Formula & Symmetry & System & Theory & Remark & Thermoelectric power (TEP) at 900 K with doping of 1e+18 per cubic centimetre [μV/K] & Thermoelectric power (TEP) at 900 K with doping of 1e+19 per cubic centimetre [μV/K] & Thermoelectric power (TEP) at 900 K with doping of 1e+20 per cubic centimetre [μV/K] & Thermoelectric power (TEP) at 900 K with doping of 1e+21 per cubic centimetre [μV/K] \\
\hline
Ba3Si2As4 & C2/c & holes & r2SCAN + spin-orbit coupling & The undoped crystal's own electrons and holes change the coefficient by 10 μV/K or more up to 10¹⁹ per cm³ at 900 K, and the second set's often at heavier doping and lower temperature too. Those values hang on the gap, and on giving electrons and holes the same relaxation time. r2SCAN usually makes a gap too narrow. HSE06 gives these bands a gap of 1.32 eV & 105 & 548 & 365 & 170 \\
Ba3SnTeS4 & Cmcm & holes & HSE06 + spin-orbit coupling & - & 745 & 546 & 349 & 152 \\